{"formula": "CaLaRu2Sn2", "sg": "P4mm, tetragonal", "xc": "HSE06 hybrid DFT", "unit-cell volume (Z = 1) [Å³]": 146.2}
{"formula": "CoFe", "sg": "P2/c, monoclinic", "xc": "PET-OMat-S (machine-learned potential)", "unit cell volume [Å³]": 91.04, "number of formula units Z": 4}
{"formula": "MnGeO3 perovskite", "xc": "r2SCAN meta-GGA", "unit cell volume [Å³]": 192.8, "number of atoms in the cell": 20}
{"formula": "VNb2N3", "sg": "Immm", "xc": "DFT (PBE)", "unit cell volume [Å³]": 122.6, "number of formula units Z": 2}
{"formula": "La2PbO5", "sg": "Pbam, orthorhombic", "xc": "MACE-MPA-0 (machine-learned potential)", "unit cell volume (16 atoms) [Å³]": 230.2, "volume per atom [Å³]": 14.39}
{"formula": "In3Ga3P5As", "sg": "P3m1, trigonal", "xc": "PET-MAD-S 1.6 (machine-learned potential)", "conventional cell volume [Å³]": 280.7, "number of atoms in the cell": 12, "volume per atom [Å³]": 23.39}
{"formula": "NaY18Cu5Si6S42", "sg": "R3, rhombohedral", "xc": "r2SCANh", "volume of the conventional unit cell (hexagonal axes) [Å³]": 4359, "number of formula units Z": 3}
{"formula": "TiTaRu2", "sg": "P4/mmm, tetragonal", "xc": "DFT (PBEsol)", "cell volume V [Å³]": 59.19, "number of formula units Z": 1}